[r2SCAN] Zr₂CrAu [No. 225], at the lattice parameters of Zr₂MoAu (remark: without LO-TO splitting): highest Γ-point phonon frequency = 160 1/cm
[PET-OMAD-S (machine-learned potential)] ordered Hg₀.₇₅Mg₀.₂₅S [No. 215] (remark: without LO-TO splitting): highest Γ-point phonon frequency = 327 1/cm
[HISS+SOC] NbGe₂ [No. 139], at the lattice parameters of VGe₂ (remark: without LO-TO splitting): highest Γ-point phonon frequency = 274 1/cm
[LDA] TlSnBr3 [R-3], on the lattice of TlSnCl3 (remark: without LO-TO splitting): highest Γ-point phonon frequency = 162 1/cm